Computed values

1. PClF₂ (P1̄): r2SCAN+D4 volume of the unit cell 177.9 Å³, number of atoms in the cell 8